Simulation summary

At the r²SCAN level, Ba2Pt6SnB in R-3m shows a Bader volume averaged over Ba sites of 23.7 Å³, a Bader volume averaged over Pt sites of 21.9 Å³, a Bader volume averaged over Sn sites of 18.6 Å³ and a Bader volume averaged over B sites of 6.1 Å³.
According to HSE06+BSE, K2TaNbO6 in Imm2 has a binding energy of the lowest Q = 0 exciton of 0.408 eV and a n at 589 nm including e–h interaction of 2.355. Experiment gives KTa0.5Nb0.5O3 (alloy) a refractive index of 2.275 (film, at 488 nm).